Calculated properties

Within r2SCAN, monoclinic Ag1 F10 Hg4 [C2/m] (remark: has imaginary modes) is found to have a softest phonon mode frequency (negative if unstable) of -129 cm⁻¹, a maximum phonon frequency of 466 cm⁻¹ and a highest LO phonon frequency at Γ of 466 cm⁻¹.